First-principles data

formula	space group	method	result
Bi5Se8	F-43m	r2SCAN, with independent particles	k (film, λ = 193 nm) 1.77; film refractive index at 193 nm 0.88; thickness for OD 3 at 193 nm 65 nm
Ir3GeTe	P4/nmm	r2SCAN, with independent particles	k (film, λ = 193 nm) 1.90; film refractive index at 193 nm 1.74; thickness for OD 3 at 193 nm 56 nm
Hg4As6O11	C2/c	r2SCAN+rVV10 with the gap of HSE06, with independent particles	k (film, λ = 193 nm) 1.13; film refractive index at 193 nm 2.04
In4AgRh5	P4/m	r2SCAN, with independent particles	k (film, λ = 193 nm) 1.56; film refractive index at 193 nm 2.28; thickness for OD 3 at 193 nm 67 nm
Pd12O6BrCl11	P21	r2SCAN with the gap of HSE06, with independent particles	k (film, λ = 193 nm) 1.14; film refractive index at 193 nm 2.18
lead hafnium oxide	R3c	r2SCAN+rVV10 with the gap of HSE06, with independent particles	k (film, λ = 193 nm) 1.46; film refractive index at 193 nm 3.11
IrHf	Cmcm	r2SCAN, with independent particles	k (film, λ = 193 nm) 2.57; film refractive index at 193 nm 1.94; thickness for OD 3 at 193 nm 41 nm